NiAs-type PtSn was studied in WC, where its minimum optical phonon frequency ω_min at the Γ point (imaginary modes negative) equals 73.38 cm-1.
Within r²SCAN, La3YBi4 (space group Cmmm, orthorhombic) is found to have a minimum optical phonon frequency ω_min at the Γ point (imaginary modes negative) of 48.50 cm-1.
Cd2Zn3Se4Te (space group R3m, rhombohedral) was studied in SevenNet-0 (machine-learned potential), where its minimum optical phonon frequency ω_min at the Γ point (imaginary modes negative) equals 24.55 cm-1.
NbW (space group Fd-3m) was studied in PET-OMat-S (machine-learned potential), where its minimum optical phonon frequency ω_min at the Γ point (imaginary modes negative) equals 161.2 cm-1.